Task: estimate the HSE06 result for monoclinic AlSn3C3N (Pm, #6).
Answer: calculated lowest direct bandgap 1.828 eV

Task: estimate the HSE06 result for monoclinic LuScAu2O6 (P2/m, #10) (biaxial ε∥ = +4.5%, (100) plane).
Answer: calculated lowest direct bandgap 1.587 eV, strain-induced change in total energy 58.31 meV per atom and mean biaxial stress (tension positive) 14.38 GPa

Q: What does sX-LDA give for rhombohedral calcium nitride bromide (R-3m, #166)?
A: The calculated lowest direct bandgap is 3.173 eV.

Task: estimate the HSE06 result for tetragonal ordered SnS0.2Se0.4Te0.4 (I4mm, #107).
Answer: calculated lowest direct bandgap 0.402 eV